Calculated properties

With r2SCAN, we obtain for Sb3O4F (P21/c) a net magnetic moment of 0.00 μB per formula unit.

With HSE06, we obtain for Ag2Sb2MnSe6 (C2/c) (remark: another spin order may be lower) a net magnetic moment of 4.14 μB per formula unit.

With HSE06, we obtain for zircon-type TmCrO4 (remark: 4f moments left out) a net magnetic moment of 1.00 μB per formula unit.

Calculations on Cs2ZrF6 (P-3m1) with r2SCAN yield a net magnetic moment of 0.00 μB per formula unit.

With r2SCAN+U+rVV10, we obtain for Al7Cr3Te14 (P-3) (remark: the magnetic order is undecided) a net magnetic moment of 11.00 μB per formula unit.

With r2SCAN+U, we obtain for BaCrSi4O10 (P4/ncc) a net magnetic moment of 0.00 μB per formula unit.

With r2SCAN, we obtain for Y3MnC3 (Cmcm) a net magnetic moment of 0.00 μB per formula unit.

Calculations on MnFe2PtB2 (I41md) with r2SCAN yield a net magnetic moment of 0.00 μB per formula unit.

Calculations on RbCrSe2 (R3m) with r2SCAN+rVV10 yield a net magnetic moment of 3.0 μB per formula unit.

Calculations on AgZn3O4 (P42/mmc) with r2SCAN yield a net magnetic moment of 0.00 μB per formula unit.

With r2SCAN, we obtain for Fe2Pt8Cu (C2/m) a net magnetic moment of 9.10 μB per formula unit.

With r2SCAN, we obtain for Li4RhH5 (I4/m) a net magnetic moment of 0.00 μB per formula unit.

With r2SCAN, we obtain for TlFeO2 (I-42d) a net magnetic moment of 0.00 μB per formula unit.

Calculations on YCu9Ga2 (I41/amd) with r2SCAN yield a net magnetic moment of 0.00 μB per formula unit.

Calculations on Pb2Re2O9 (C2/c) with r2SCAN yield a net magnetic moment of 0.00 μB per formula unit.

Calculations on CsCl-type nickel beryllide with r2SCAN yield a net magnetic moment of 0.00 μB per formula unit.